{"compound": "Na2AgAlP2", "space_group": "Cmce", "method": "r2SCAN+rVV10", "binding energy of a hydrogen-like donor [meV]": 13.8, "orbital radius of a hydrogen-like donor [Å]": 38.4, "static permittivity that screens a point charge": 13.6}